Simulation summary

Formula & Space group & Case & Theory & ΔE relative to the R3m configuration [meV atom⁻¹] \\
\hline
monoclinic RaSrSTe & P21/m, monoclinic & ordered Pm structure with 50% unlike-atom pairs & DFT (PBEsol) & -2.844 \\